Computed values

Compound; Space group; Theory; Result
Ru2Mo2Si3Ge; P4mm; r²SCAN+rVV10; "unit-cell volume 106.6 Å³; number of formula units Z 1"
HfZrCN; R3m; PET-OMAD-S (machine-learned potential); unit-cell volume (hexagonal axes, Z = 3) 144.4 Å³
RbNa3TiS4; P-43m; HSEsol; "unit-cell volume (Z = 1) 290.9 Å³; volume per atom 32.32 Å³"
Y2Co9Ni6Cu2; C2/m; r2SCAN meta-GGA; "unit-cell volume 477.7 Å³; number of atoms in the cell 38"